Computed values

MgZn3O4 (P3m1) by PBEsol+D3 -> volume of the unit cell (8 atoms) 93.59 Å³
SnGeS₂ (P4/mmm, #123) by r²SCAN -> unit cell volume 88.74 Å³, number of formula units Z 1
CuAl₈ (I4/mmm, #139) by MACE-MPA-0 (machine-learned potential) -> unit cell volume (Z = 2) 285.7 Å³
SnGe3Se3S (Amm2) by GGA-PBEsol -> cell volume V 354.8 Å³, number of atoms in the cell 16